Calculations on the actinium beryllium aluminum oxide AcBeAlO₄ (I4̄, tetragonal) with r2SCAN yield an energy above the convex hull of 96 meV per atom, a cohesive energy (E_coh) of 6.51 eV/atom, a ρ_calc of 5.78 g/cm3 and a heat of formation with spin-orbit effects included of -3.322 eV/atom.
With r2SCAN shifted to the HSE06 gap + spin-orbit coupling, we obtain for the barium bismuth arsenide Ba₆Bi₃As (P2₁/c, monoclinic) a calculated excess of the optical onset over the energy gap of 0.26 eV, an absorption threshold for vertical transitions at α = 10 μm⁻¹ of 1.50 eV, a direct optical absorption coefficient α at λ = 589 nm of 31 per μm and a maximum theoretical PV efficiency for a 0.5-micrometer-thick absorber (direct absorption only) of 20.5 %.